Simulation summary

compound  symmetry  functional  unit cell volume [Å³]  number of formula units Z
C$_4$H$_4$N$_2$O$_3$  P-1  HSE06+D3  232.1  2